First-principles data

With DFT-r2SCAN, we obtain for La₂AgAu₆ in P3̄m1, trigonal a formation energy of -0.60 eV per atom.
Calculations on LaPdZn₂ in Cmcm, orthorhombic with DFT-r2SCAN yield an interband ε2 (0.5 eV) of 64, an interband ε2 (0.75 eV) of 43, an interband ε2 (1 eV) of 28, an interband ε2 (1.25 eV) of 26, an interband ε2 (1.5 eV) of 22 and an interband ε2 (2 eV) of 23.
With r²SCAN+rVV10, we obtain for CaEuTe₂ in R3̄m, rhombohedral a formation energy of -1.94 eV per atom.
With DFT-r2SCAN, we obtain for MnIrGe in Pnma, orthorhombic a net magnetic moment of 1.34 μB per atom.
With DFT-PBE, we obtain for EuCdGeS₄ in Ama2, orthorhombic a formation energy of -0.96 eV per atom.
Calculations on Co₂HfSnO₆ in R3, rhombohedral with r²SCAN+U+rVV10 yield a formation energy of -2.22 eV per atom.
With DFT-r2SCAN, we obtain for an interstitial O atom in TaW₇ in Im3̄m, cubic (remark: sensitive to the k-mesh) a binding energy of one added O atom of -0.30 eV.
With DFT-r2SCAN, we obtain for YPt₃Sb in I4mm, tetragonal a volume of 20.2 Å³ per atom.
With DFT-r2SCAN, we obtain for CoIr₃Sb₄Te₄ in R3, rhombohedral a hole mass (harmonic mean over directions) of 0.286 m_e, a highest zone-centre vibration of the computed cell of 234.5 cm⁻¹ and an energy of mixing from IrSbTe and CoSbTe in the P213 structure of 5.962 meV/atom.
Calculations on PdGa₂Al in Cmcm, orthorhombic with DFT-r2SCAN yield a permittivity at 633 nm (ε1) of -1.6 and a permittivity at 633 nm (ε2) of 36.
With DFT-r2SCAN, we obtain for Mo₂CoB₂ in Immm, orthorhombic a thermal pressure at 300 K (a) of 5.5 MPa/K, a thermal pressure at 300 K (b) of 5.4 MPa/K and a thermal pressure at 300 K (c) of 5.8 MPa/K.
Calculations on Y2Cr3O12 in Fddd with DFT-r2SCAN yield an energy above hull of 13 meV/atom, a cohesive energy of 5.58 eV/atom and a density of 3.69 g/cm³.
With G0W0+BSE, we obtain for Al₂SeSCl₂ in Pm, monoclinic (uniaxial [010] strain of +2.4%, laterally clamped) a binding energy of the lowest direct exciton of 0.545 eV, an energy of the lowest bright exciton of 5.365 eV, a reflectance at 589 nm of 10.89 % and a refractive index at 589 nm of 1.985.
Calculations on ordered Y₂Te₀.₇₅Se₀.₂₅ in Amm2, orthorhombic with DFT-HSE06 yield a theoretical band gap of 0.00 eV.
With r²SCAN+rVV10, we obtain for Pb2Cu10O4(SeO3)4Cl7 in Cm a net spin moment (with spin-orbit coupling) of 2.99 μB per formula unit.
Calculations on CaLaMo₂O₈ in I4̄, tetragonal with r²SCAN+U yield a net magnetic moment of 0.00 μB per atom.
With DFT-r2SCAN, we obtain for Pd₁₃Te₂ in P1̄, triclinic a states at the Fermi level per eV per atom of its element (Pd 4d) of 0.61, a states at the Fermi level per eV per atom of its element (Te 5s) of 0.083 and a states at the Fermi level per eV per atom of its element (Te 5p) of 0.43.
With r²SCAN+rVV10, we obtain for MnPo in P4/nmm, tetragonal a net magnetic moment of 0.00 μB per atom.
Calculations on Hf₂Co₂Zn in Immm, orthorhombic with SOGGA yield a formation energy of -0.39 eV per atom.
Calculations on Cs₂RbK₃H₆ in C2/m, monoclinic with r²SCAN+rVV10 yield an electrons per atom (filled shells, H 1s) of 1.6 and a band centre from the valence band top (filled shells, H 1s) of -0.58 eV.
Calculations on ordered Zr₀.₅Ti₁.₅C in P3̄m1, trigonal with DFT-r2SCAN yield a permittivity at 633 nm (ε1) of 3.7 and a permittivity at 633 nm (ε2) of 12.
With rVV10, we obtain for ordered Ga₀.₅Al₀.₅Se₀.₈₇₅S₀.₁₂₅ in P3m1, trigonal (+4.5% biaxial strain parallel to (0001)) an energy relative to the unstrained cell of 30.13 meV/atom and a mean in-plane stress, positive in tension of 3.892 GPa.
With DFT-HSE06, we obtain for (B₂H₄Br₂)(H₂) in P1̄, triclinic a theoretical least direct gap of 5.20 eV and a theoretical band gap with spin-orbit coupling of 5.13 eV.
With TASK, we obtain for the (100) surface of GeO₂ (germanium dioxide) in Pnma, orthorhombic (film thickness 4.8 Å) a surface electron affinity of 3.33 eV.